Simulation summary

r2SCAN run on MgRu3B4 (space group No. 63) finished: colour CIELAB (L*) = 74, colour CIELAB (a*) = 0.00, colour CIELAB (b*) = -1, colour CIELAB (C*) = 1
r2SCAN run on Hf2PdZn3 (space group No. 69) finished: colour CIELAB (L*) = 80, colour CIELAB (a*) = 0.00, colour CIELAB (b*) = 6, colour CIELAB (C*) = 6
r2SCAN run on YTi2Rh3 (space group P4/mmm) finished: colour CIELAB (L*) = 75, colour CIELAB (a*) = 1, colour CIELAB (b*) = 2, colour CIELAB (C*) = 2
r2SCAN run on Mg3In (space group I4/mmm) finished: colour CIELAB (L*) = 94, colour CIELAB (a*) = 1, colour CIELAB (b*) = 0.00, colour CIELAB (C*) = 1
r2SCAN run on MgAu2Sn (space group No. 63) finished: colour CIELAB (L*) = 92, colour CIELAB (a*) = 0.00, colour CIELAB (b*) = 2, colour CIELAB (C*) = 2
r2SCAN run on Ca2Mg3Ga2 (space group C2/m) finished: colour CIELAB (L*) = 86, colour CIELAB (a*) = -2, colour CIELAB (b*) = 6, colour CIELAB (C*) = 6
r2SCAN run on Mg5RuZn6 (space group No. 65) finished: colour CIELAB (L*) = 85, colour CIELAB (a*) = 2, colour CIELAB (b*) = 0.00, colour CIELAB (C*) = 2
r2SCAN run on Ti6PtGa (space group No. 200) finished: colour CIELAB (L*) = 82, colour CIELAB (a*) = 4, colour CIELAB (b*) = 9, colour CIELAB (C*) = 10
r2SCAN run on Ca5Ni9P7 (space group No. 174) finished: colour CIELAB (L*) = 72, colour CIELAB (a*) = -1, colour CIELAB (b*) = 4, colour CIELAB (C*) = 4
r²SCAN+rVV10 run on BiIn4SnSe8 (space group R3m) finished: colour CIELAB (L*) = 61, colour CIELAB (a*) = -2, colour CIELAB (b*) = -8, colour CIELAB (C*) = 8
r2SCAN run on Cu3Al (space group No. 47) finished: colour CIELAB (L*) = 84, colour CIELAB (a*) = 15, colour CIELAB (b*) = 11, colour CIELAB (C*) = 19
r2SCAN run on Mn5Rh (space group Cmmm) finished: colour CIELAB (L*) = 79, colour CIELAB (a*) = 0.00, colour CIELAB (b*) = 1, colour CIELAB (C*) = 1